Computed values

Calculations on Hf4InC3 [P63/mmc, no. 194] with r2SCAN yield a unit cell volume of 240.0 Å³ and a number of atoms in the cell of 16.